Computed values

With r2SCAN, we obtain for CaZn₂IrO₆ (C2/c) an energy above hull of 56 meV/atom, a cohesive energy of 4.51 eV/atom, a density of 6.23 g/cm³ and a formation energy with spin-orbit coupling of -1.595 eV/atom.